With r2SCAN, we obtain for YSc2Rh9 (R-3m, #166) a partial DOS of Y 4d states at E_F per eV and Y atom of 0.40, a partial DOS of Sc 3d states at E_F per eV and Sc atom of 0.28 and a partial DOS of Rh 4d states at E_F per eV and Rh atom of 1.00.

With r2SCAN, we obtain for La4Zn7Ge6 (C2/m) a partial DOS of La 5d states at E_F per eV and La atom of 0.78, a partial DOS of La 4f states at E_F per eV and La atom of 0.085, a partial DOS of Zn 3d states at E_F per eV and Zn atom of 0.011, a partial DOS of Ge 4s states at E_F per eV and Ge atom of 0.014 and a partial DOS of Ge 4p states at E_F per eV and Ge atom of 0.21.

With r2SCAN, we obtain for RhPdZnIn (Pmmm, #47) a partial DOS of Rh 4d states at E_F per eV and Rh atom of 0.35, a partial DOS of Pd 4d states at E_F per eV and Pd atom of 0.084, a partial DOS of Zn 3d states at E_F per eV and Zn atom of 0.006, a partial DOS of In 5s states at E_F per eV and In atom of 0.044 and a partial DOS of In 5p states at E_F per eV and In atom of 0.22.

Calculations on ScFeIn2 (Cmcm) with r2SCAN yield a partial DOS of Sc 3d states at E_F per eV and Sc atom of 0.66, a partial DOS of Fe 3d states at E_F per eV and Fe atom of 0.86, a partial DOS of In 5s states at E_F per eV and In atom of 0.021 and a partial DOS of In 5p states at E_F per eV and In atom of 0.24.

Calculations on Eu2O2S (P-3m1, #164) with r2SCAN yield a partial DOS of Eu 5d states at E_F per eV and Eu atom of 0.046, a partial DOS of Eu 4f states at E_F per eV and Eu atom of 1.03, a partial DOS of O 2p states at E_F per eV and O atom of 0.13 and a partial DOS of S 3p states at E_F per eV and S atom of 0.27.

With r2SCAN, we obtain for SrAuZn2Si (Imm2) a partial DOS of Sr 4d states at E_F per eV and Sr atom of 0.49, a partial DOS of Au 5d states at E_F per eV and Au atom of 0.074, a partial DOS of Zn 3d states at E_F per eV and Zn atom of 0.009 and a partial DOS of Si 3p states at E_F per eV and Si atom of 0.35.

With r2SCAN, we obtain for La5Co2Al3 (Cmcm, #63) a partial DOS of La 5d states at E_F per eV and La atom of 0.81, a partial DOS of La 4f states at E_F per eV and La atom of 0.11, a partial DOS of Co 3d states at E_F per eV and Co atom of 0.87 and a partial DOS of Al 3p states at E_F per eV and Al atom of 0.60.

Calculations on Y4Ga2N (I4/mmm, #139) with r2SCAN yield a partial DOS of Y 4d states at E_F per eV and Y atom of 0.44, a partial DOS of Ga 4s states at E_F per eV and Ga atom of 0.009, a partial DOS of Ga 4p states at E_F per eV and Ga atom of 0.57 and a partial DOS of N 2p states at E_F per eV and N atom of 0.019.

Calculations on CaInGa3 (Pmn21, #31) with r2SCAN yield a partial DOS of Ca 3d states at E_F per eV and Ca atom of 0.12, a partial DOS of In 5s states at E_F per eV and In atom of 0.018, a partial DOS of In 5p states at E_F per eV and In atom of 0.17, a partial DOS of Ga 4s states at E_F per eV and Ga atom of 0.047 and a partial DOS of Ga 4p states at E_F per eV and Ga atom of 0.16.

With r2SCAN, we obtain for TiRhPdCu (F-43m, #216) a partial DOS of Ti 3d states at E_F per eV and Ti atom of 0.74, a partial DOS of Rh 4d states at E_F per eV and Rh atom of 0.26, a partial DOS of Pd 4d states at E_F per eV and Pd atom of 0.12 and a partial DOS of Cu 3d states at E_F per eV and Cu atom of 0.057.

Calculations on Hf2PdSi2 (P4/mbm, #127) with r2SCAN yield a partial DOS of Hf 5d states at E_F per eV and Hf atom of 0.60, a partial DOS of Pd 4d states at E_F per eV and Pd atom of 0.23 and a partial DOS of Si 3p states at E_F per eV and Si atom of 0.089.

Calculations on Sc4MgAgAl2 (R-3m, #166) with r2SCAN yield a partial DOS of Sc 3d states at E_F per eV and Sc atom of 1.17, a partial DOS of Ag 4d states at E_F per eV and Ag atom of 0.14 and a partial DOS of Al 3p states at E_F per eV and Al atom of 0.097.

With r2SCAN, we obtain for TiMn4Pd15 (P4/mmm, #123) a partial DOS of Ti 3d states at E_F per eV and Ti atom of 0.64, a partial DOS of Mn 3d states at E_F per eV and Mn atom of 0.18 and a partial DOS of Pd 4d states at E_F per eV and Pd atom of 0.67.

With r²SCAN+rVV10, we obtain for Ag6SnTe4 (Fmm2) a partial DOS of Ag 4d states at E_F per eV and Ag atom of 0.002, a partial DOS of Sn 5s states at E_F per eV and Sn atom of 0.004, a partial DOS of Sn 5p states at E_F per eV and Sn atom of 0.004, a partial DOS of Te 5s states at E_F per eV and Te atom of 0.001 and a partial DOS of Te 5p states at E_F per eV and Te atom of 0.011.

Calculations on La4Ru2Zn (R-3m) with r2SCAN yield a partial DOS of La 5d states at E_F per eV and La atom of 0.82, a partial DOS of La 4f states at E_F per eV and La atom of 0.069, a partial DOS of Ru 4d states at E_F per eV and Ru atom of 0.32 and a partial DOS of Zn 3d states at E_F per eV and Zn atom of 0.008.

With r2SCAN, we obtain for LaYAgAu (Amm2, #38) a partial DOS of La 5d states at E_F per eV and La atom of 1.01, a partial DOS of La 4f states at E_F per eV and La atom of 0.13, a partial DOS of Y 4d states at E_F per eV and Y atom of 0.92, a partial DOS of Ag 4d states at E_F per eV and Ag atom of 0.033 and a partial DOS of Au 5d states at E_F per eV and Au atom of 0.041.

With r²SCAN+rVV10, we obtain for Sm2Te5 (Cmcm, #63) a partial DOS of Sm 5d states at E_F per eV and Sm atom of 0.044, a partial DOS of Te 5s states at E_F per eV and Te atom of 0.013 and a partial DOS of Te 5p states at E_F per eV and Te atom of 0.19.

Calculations on Ba2SrNbO6 (P21/c) with r2SCAN yield a partial DOS of Ba 5d states at E_F per eV and Ba atom of 0.049, a partial DOS of Sr 4d states at E_F per eV and Sr atom of 0.031, a partial DOS of Nb 4d states at E_F per eV and Nb atom of 0.012 and a partial DOS of O 2p states at E_F per eV and O atom of 0.61.

Calculations on Fe3Mo5N8 (C2/m, #12) with r2SCAN yield a partial DOS of Fe 3d states at E_F per eV and Fe atom of 0.36, a partial DOS of Mo 4d states at E_F per eV and Mo atom of 0.31 and a partial DOS of N 2p states at E_F per eV and N atom of 0.050.

Calculations on MoPt3Zn2 (P4/mmm) with r2SCAN yield a partial DOS of Mo 4d states at E_F per eV and Mo atom of 1.10, a partial DOS of Pt 5d states at E_F per eV and Pt atom of 0.30 and a partial DOS of Zn 3d states at E_F per eV and Zn atom of 0.010.

With r2SCAN, we obtain for Sc3RhGaAl2Sn2 (Amm2, #38) a partial DOS of Sn 5p states at E_F per eV and Sn atom of 0.085.

With r2SCAN, we obtain for Y3Ni2Ge2 (Immm, #71) a partial DOS of Y 4d states at E_F per eV and Y atom of 0.59, a partial DOS of Ni 3d states at E_F per eV and Ni atom of 0.66, a partial DOS of Ge 4s states at E_F per eV and Ge atom of 0.020 and a partial DOS of Ge 4p states at E_F per eV and Ge atom of 0.49.

With r2SCAN, we obtain for Pd2Ag (C2/m, #12) a partial DOS of Pd 4d states at E_F per eV and Pd atom of 1.24 and a partial DOS of Ag 4d states at E_F per eV and Ag atom of 0.087.

With r2SCAN, we obtain for RhAuGa4 (Imma, #74) a partial DOS of Rh 4d states at E_F per eV and Rh atom of 0.41, a partial DOS of Au 5d states at E_F per eV and Au atom of 0.075, a partial DOS of Ga 4s states at E_F per eV and Ga atom of 0.058 and a partial DOS of Ga 4p states at E_F per eV and Ga atom of 0.31.